Computed values

With WC, we obtain for SrPbZr₂O₆ (strontium lead zirconium oxide) (I4̄2m, no. 121) a cell volume V (20 atoms) of 278.5 Å³ and a volume per atom of 13.93 Å³. Calculations on intermetallic Hf₄ZrFe₅ (P4/mmm, no. 123) with MACE-MPA-0 (machine-learned potential) yield a cell volume V of 155.1 Å³ and a number of formula units Z of 1. With r²SCAN, we obtain for intermetallic Ta₂ReAu (P4/nmm, no. 129) a unit-cell volume (Z = 2) of 134.5 Å³. With HSE06, we obtain for alpha-Ga₄GeO₈ a unit cell volume of 282.4 Å³, a number of atoms in the cell of 26 and a volume per atom of 10.86 Å³. With PBE, we obtain for Sn2C (P-3m1) a unit-cell volume (Z = 2) of 139.2 Å³. Calculations on intermetallic AgCu₂Ga (P4/mmm, no. 123) with r²SCAN yield a unit cell volume (Z = 1) of 55.00 Å³ and a volume per atom of 13.75 Å³. Calculations on MnSe (manganese selenide) (P6₃/mmc, no. 194) with PBE (remark: not the ground state) yield a volume of the unit cell of 76.76 Å³ and a number of atoms in the cell of 4. Calculations on K2Mg2SbBi (I-4m2) with r²SCAN yield a volume of the conventional unit cell of 1572 Å³ and a number of atoms in the cell of 48.